compound	space group	method	cohesive energy [eV per atom]
Ba2ZrS4	I4/mmm, No. 139	r2SCAN+rVV10	5.50